DFT results

Within r²SCAN+rVV10, W₂MoSe₂S₄ (space group P3m1, #156) is found to have an energy above hull of 41 meV/atom, a cohesive energy of 5.32 eV/atom, a density of 7.10 g/cm³ and a formation energy with spin-orbit coupling of -0.804 eV/atom.